Calculated properties

Crystal & Symmetry & System & Functional & Result \\
\hline
Mg2NiAg3 & R-3m & - & DFT (r2SCAN) & lowest optical phonon at the zone centre (negative if imaginary) -27.44 cm⁻¹ \\
Ag3Pd & Pm-3m & on the lattice of Ag3Cu & DFT-PBEsol & lowest optical phonon at the zone centre (negative if imaginary) 137.2 cm⁻¹ \\
CaFe$_{2}$Si$_{2}$ & I4/mmm, No. 139 & uniaxial strain ε = +1% along [100] & DFT-PBEsol & lowest optical phonon at the zone centre (negative if imaginary) 192.4 cm⁻¹ \\
Rb$_{2}$MoCl$_{4}$Br$_{2}$ & I4/mmm, No. 139 & in the unit cell of Cs$_{2}$MoCl$_{4}$Br$_{2}$ & PET-OMat-S (machine-learned potential) & lowest optical phonon at the zone centre (negative if imaginary) -25.40 cm⁻¹ \\
MoCoGaC & P6$_{3}$mc, No. 186 & - & HISS & lowest optical phonon at the zone centre (negative if imaginary) 81.55 cm⁻¹ \\
Cs2Na2Mg4SbAs3 & I4mm & -2.4% biaxial strain in the (001) plane & DFT-PBEsol & lowest optical phonon at the zone centre (negative if imaginary) 53.96 cm⁻¹ \\
BaSrCuO2Se & I4/mmm & +0.5% biaxial strain in the (001) plane & DFT-PBEsol & lowest optical phonon at the zone centre (negative if imaginary) 84.14 cm⁻¹ \\
ordered NiSn$_{1.25}$Ge$_{0.75}$ & P$\bar{4}$3m, No. 215 & uniaxial strain ε = +0.8% along [001] & DFT-PBEsol & lowest optical phonon at the zone centre (negative if imaginary) 56.55 cm⁻¹ \\
Nb$_{2}$Ru$_{3}$Co & R$\bar{3}$m, No. 166 & - & hybrid DFT (HSE06) & lowest optical phonon at the zone centre (negative if imaginary) -158.3 cm⁻¹ \\
TiMoNi & Fmmm, No. 69 & - & EAM (force field) & lowest optical phonon at the zone centre (negative if imaginary) 131.9 cm⁻¹ \\
Ga2AlAs3 & I-4m2 & at 1.5 GPa & DFT-PBEsol & lowest optical phonon at the zone centre (negative if imaginary) 69.64 cm⁻¹; mean lattice thermal conductivity at 300 K 31.24 W/(m K); lattice thermal conductivity across the c axis at 300 K 33.73 W/(m K); mean lattice thermal conductivity at 300 K with a single isotope of each element 31.66 W/(m K) \\
ordered Mg$_{0.2}$Cd$_{0.8}$Se & R3m, No. 160 & (0001)-plane biaxial strain: -1.2% & hybrid DFT (HSE06) & lowest optical phonon at the zone centre (negative if imaginary) 25.39 cm⁻¹ \\
Ag$_{2}$CuSn & P4/mmm, No. 123 & - & DFT-PBEsol & lowest optical phonon at the zone centre (negative if imaginary) 72.53 cm⁻¹ \\
Mo$_{2}$Mn$_{3}$Si & R$\bar{3}$m, No. 166 & - & DFT (r2SCAN) & lowest optical phonon at the zone centre (negative if imaginary) 141.3 cm⁻¹ \\
cadmium dibromide & - & sheet, ε$_{yy}$ = +2%, other strain components zero, y in-plane and ⊥ shortest lattice vector & BLYP & lowest optical phonon at the zone centre (negative if imaginary) 60.65 cm⁻¹ \\
ordered K$_{2}$NaP$_{0.5}$As$_{0.5}$ & P$\bar{6}$m2, No. 187 & - & PET-MAD-S 1.6 (machine-learned potential) & lowest optical phonon at the zone centre (negative if imaginary) 63.13 cm⁻¹ \\